Simulation summary

Task: estimate the DFT-r2SCAN result for Li2InAlSe3S (space group Cm).
Answer: cell volume V 376.7 Å³ and number of atoms in the cell 16

Q: What does PBE+U give for YMnWO6 (space group C2/c)?
A: The cell volume V (Z = 4) is 461.2 Å³.

Task: estimate the DFT-PBEsol result for Fe9Ge (space group C2/m).
Answer: cell volume V (20 atoms) 221.7 Å³

Task: estimate the DFT-r2SCAN result for Hf4Cu4Sn2Si2As3P (space group Fmm2).
Answer: cell volume V (64 atoms) 1071 Å³ and volume per atom 16.73 Å³

Task: estimate the r2SCAN+D3(BJ) result for gamma-Si3N4.
Answer: cell volume V 457.6 Å³ and number of atoms in the cell 56

Task: estimate the DFT-r2SCAN result for K2SmYO4 (space group P2/m).
Answer: cell volume V 132.4 Å³ and number of atoms in the cell 8

Task: estimate the rVV10 result for GaAsP2Te6 (space group R3).
Answer: cell volume V (hexagonal axes, Z = 3) 935.9 Å³

Q: What does DFT-r2SCAN give for Na2Fe5O8 (space group C2)?
A: The cell volume V (Z = 2) is 402.0 Å³.

Q: What does WC give for NaK3ZrSe4 (space group P-43m)?
A: The cell volume V (9 atoms) is 439.2 Å³ and the volume per atom is 48.80 Å³.

Q: What does r2SCAN+rVV10 give for C11H11N5O7 (space group P-1)?
A: The cell volume V is 650.1 Å³ and the number of formula units Z is 2.

Task: estimate the DFT-HSE06 result for Ta3TiRh2 (space group P4mm).
Answer: cell volume V 97.63 Å³ and number of formula units Z 1

Q: What does PET-OMat-S (machine-learned potential) give for Ti3Te4 (space group R-3)?
A: The cell volume V (hexagonal axes) is 1206 Å³, the number of atoms in the cell is 42 and the volume per atom is 28.72 Å³.

Q: What does DFT-r2SCAN give for Ba2TaNbO6 (space group Fm-3m)?
A: The cell volume V is 551.3 Å³ and the number of formula units Z is 4.

Q: What does DFT-r2SCAN give for Mn4Fe3Ga2 (space group P-1)?
A: The cell volume V is 240.5 Å³, the number of formula units Z is 2 and the volume per atom is 13.36 Å³.

Task: estimate the DFT-PBE result for AgCuAu2Sn2 (space group Immm).
Answer: cell volume V (12 atoms) 237.7 Å³

Q: What does DFT-r2SCAN give for Li3Tb2YS6 (space group C2/m)?
A: The cell volume V (Z = 2) is 493.0 Å³.

Q: What does r2SCAN+rVV10 give for Al2Se2IBr (space group Cm)?
A: The cell volume V is 363.7 Å³ and the number of formula units Z is 2.

Q: What does DFT-PBEsol give for Hf2ZrTiN2 (space group Amm2)?
A: The cell volume V (12 atoms) is 173.8 Å³ and the volume per atom is 14.48 Å³.

Q: What does DFT-r2SCAN give for MoAs2 (space group Pa-3)?
A: The cell volume V (12 atoms) is 247.3 Å³ and the volume per atom is 20.61 Å³.

Task: estimate the DFT-HSE06 result for CaCu2P4 (space group I4/mmm).
Answer: cell volume V 254.2 Å³ and number of atoms in the cell 14

Q: What does DFT-PBEsol give for Rh2Pt4In3Sn5 (space group Pm)?
A: The cell volume V (Z = 1) is 286.2 Å³.

Task: estimate the r2SCAN+rVV10 result for SrPrCuSe3 (space group Pnma).
Answer: cell volume V (24 atoms) 615.4 Å³

Q: What does DFT-r2SCAN give for Mn2GeC (space group P6_3/mmc)?
A: The cell volume V is 89.76 Å³, the number of formula units Z is 2 and the volume per atom is 11.22 Å³.

Q: What does r2SCAN+rVV10 give for PdCr2Ta4Se12 (space group C2/m)?
A: The cell volume V is 845.1 Å³, the number of formula units Z is 2 and the volume per atom is 22.24 Å³.